Simulation summary

Task: estimate the r2SCAN+rVV10 result for Na1 Nb1 S6 (No. 9).
Answer: cell volume 667.8 Å³, number of formula units Z 4 and volume per atom 20.87 Å³

Task: estimate the HSEsol result for Ag16 B1 Ca7 Se16 (No. 8).
Answer: conventional cell volume 1794 Å³ and number of formula units Z 2